| formula | space group | functional | result |
|---|---|---|---|
| C$_6$H$_{16}$Cl$_2$CuN$_8$O$_2$S$_2$ | P2$_1$/c, monoclinic | r2SCAN+rVV10 shifted to the HSE06 gap | refractive index at 589 nm (along b) 1.64; refractive index at 589 nm (at 29° from c) 1.87; refractive index at 589 nm (at 27° from a) 1.90 |
| Bi$_2$AlS$_4$I | C2/m, monoclinic | r2SCAN+rVV10 shifted to the HSE06 gap | refractive index at 589 nm (at 21° from c) 3.06; refractive index at 589 nm (along b) 3.41; refractive index at 589 nm (at 47° from a) 3.48 |
| Ca$_2$SnO$_4$ | Pccn, orthorhombic | r2SCAN shifted to the HSE06 gap | refractive index at 589 nm (along a) 1.87; refractive index at 589 nm (along b) 1.88; refractive index at 589 nm (along c) 1.89 |
| Ag$_2$PS$_3$ | P2$_1$/c, monoclinic | r2SCAN shifted to the HSE06 gap | refractive index at 589 nm (along c) 2.58; refractive index at 589 nm (along b) 2.62; refractive index at 589 nm (perpendicular to the bc plane) 2.67 |
| NpICl$_3$ | P2$_1$/m, monoclinic | r2SCAN+rVV10 shifted to the HSE06 gap | refractive index at 589 nm (at 43° from a) 1.98; refractive index at 589 nm (along b) 2.11; refractive index at 589 nm (at 40° from c) 2.57 |
| CuInHfTe$_2$Se | Cmcm, orthorhombic | r2SCAN+rVV10 shifted to the HSE06 gap | refractive index at 589 nm (along a) 4.82; refractive index at 589 nm (along b) 4.72; refractive index at 589 nm (along c) 4.95 |
| C$_{16}$H$_9$N$_3$O$_2$S$_2$ | P2$_1$, monoclinic | r2SCAN+rVV10 shifted to the HSE06 gap | refractive index at 589 nm (along b) 1.70; refractive index at 589 nm (nearly perpendicular to the bc plane) 2.21; refractive index at 589 nm (at 9° from c) 3.09 |
| RbNpF$_5$ | C2/c, monoclinic | r2SCAN shifted to the HSE06 gap | refractive index at 589 nm (along c) 1.37; refractive index at 589 nm (along b) 1.41; refractive index at 589 nm (perpendicular to the bc plane) 1.41 |
| GaNbVO6 | P42nm | r2SCAN+U shifted to the HSE06 gap | refractive index at 589 nm (across c) 2.40; refractive index at 589 nm (along c) 2.45 |
| K$_3$RhO$_4$ | P$\bar{1}$, triclinic | r2SCAN shifted to the HSE06 gap | refractive index at 589 nm (at 37° from c) 2.01; refractive index at 589 nm (at 33° from b) 2.09; refractive index at 589 nm (at 58° from c) 2.36 |
| NiSi64 | R-3m | r2SCAN shifted to the HSE06 gap | refractive index at 589 nm (across c) 3.94; refractive index at 589 nm (along c) 3.88 |
| Hf$_3$Ni$_4$Bi$_4$ | I$\bar{4}$2m, tetragonal | r2SCAN shifted to the HSE06 gap | refractive index at 589 nm (across c) 5.51; refractive index at 589 nm (along c) 5.03 |
| KAsIF3 | P-1 | r2SCAN shifted to the HSE06 gap | refractive index at 589 nm (at 53° from a) 1.70; refractive index at 589 nm (at 29° from c) 1.90; refractive index at 589 nm (at 14° from b) 1.94 |
| TlInThCl$_6$ | P$\bar{3}$1c, trigonal | r2SCAN+rVV10 shifted to the HSE06 gap | refractive index at 589 nm (across c) 1.91; refractive index at 589 nm (along c) 1.83 |
| BiSnSbO$_6$ | P312, trigonal | r2SCAN shifted to the HSE06 gap | refractive index at 589 nm (across c) 2.17; refractive index at 589 nm (along c) 2.15 |
| AuSiP | R3m | r2SCAN shifted to the HSE06 gap | refractive index at 589 nm (across c) 3.94; refractive index at 589 nm (along c) 3.97 |
| C$_{24}$H$_{28}$Co$_2$ | P$\bar{1}$, triclinic | r2SCAN+rVV10 shifted to the HSE06 gap | refractive index at 589 nm (at 28° from b) 1.77; refractive index at 589 nm (at 41° from a) 1.80; refractive index at 589 nm (at 49° from a) 2.34 |
| Na4Ce3NdS8 | R-3m | r2SCAN shifted to the HSE06 gap | refractive index at 589 nm (across c) 2.18; refractive index at 589 nm (along c) 2.05 |
| RbIn2TaBr8 | P2/m | r2SCAN+rVV10 shifted to the HSE06 gap | refractive index at 589 nm (along c) 0.85; refractive index at 589 nm (along b) 1.53; refractive index at 589 nm (perpendicular to the bc plane) 2.24 |
| SrSnN2 | I-42d | r2SCAN shifted to the HSE06 gap | refractive index at 589 nm (across c) 2.53; refractive index at 589 nm (along c) 2.55 |
| Ra$_2$CuWO$_6$ | I4/mmm, tetragonal | r2SCAN shifted to the HSE06 gap | refractive index at 589 nm (across c) 2.37; refractive index at 589 nm (along c) 2.10 |
| LiGaSiO$_4$ | R3, rhombohedral | r2SCAN shifted to the HSE06 gap | refractive index at 589 nm (across c) 1.61; refractive index at 589 nm (along c) 1.63 |
| Sr$_3$As$_{14}$ | P2$_1$/c, monoclinic | r2SCAN+rVV10 shifted to the HSE06 gap | refractive index at 589 nm (at 20° from c) 4.25; refractive index at 589 nm (along b) 4.36; refractive index at 589 nm (at 54° from a) 4.60 |
| Ca2GdSbO6 | Pc | r2SCAN shifted to the HSE06 gap | refractive index at 589 nm (nearly perpendicular to the ab plane) 1.90; refractive index at 589 nm (along b) 1.93; refractive index at 589 nm (at 7° from a) 1.93 |
| thallium mercury tin telluride Tl2HgSnTe4 | I-42m | r2SCAN shifted to the HSE06 gap with spin–orbit coupling | refractive index at 589 nm (across c) 3.86; refractive index at 589 nm (along c) 4.69 |
| Ag$_2$Cu$_2$TiS$_4$ | I$\bar{4}$2m, tetragonal | r2SCAN shifted to the HSE06 gap | refractive index at 589 nm (across c) 2.96; refractive index at 589 nm (along c) 2.86 |
| Ag$_3$TeS$_3$Br | R3m, rhombohedral | r2SCAN+rVV10 shifted to the HSE06 gap | refractive index at 589 nm (across c) 2.94; refractive index at 589 nm (along c) 2.67 |
| C20H20CoN2O8 | P-1 | r2SCAN+rVV10 shifted to the HSE06 gap | refractive index at 589 nm (at 31° from b) 1.65; refractive index at 589 nm (at 13° from a) 1.83; refractive index at 589 nm (at 44° from c) 2.10 |
| C$_{12}$H$_{14}$N$_2$O$_4$SZn | P$\bar{1}$, triclinic | r2SCAN+rVV10 shifted to the HSE06 gap | refractive index at 589 nm (at 20° from a) 1.57; refractive index at 589 nm (at 33° from b) 1.88; refractive index at 589 nm (at 32° from c) 1.98 |
| RbK3Au2As2 | Pm | r2SCAN+rVV10 shifted to the HSE06 gap | refractive index at 589 nm (at 37° from a) 2.77; refractive index at 589 nm (at 53° from c) 3.52; refractive index at 589 nm (along b) 3.73 |
| Rb4LaCe3Se8 | R-3m | r2SCAN+rVV10 shifted to the HSE06 gap | refractive index at 589 nm (across c) 2.16; refractive index at 589 nm (along c) 2.05 |
| BiMgO2F | P4mm | r2SCAN shifted to the HSE06 gap | refractive index at 589 nm (across c) 2.03; refractive index at 589 nm (along c) 1.90 |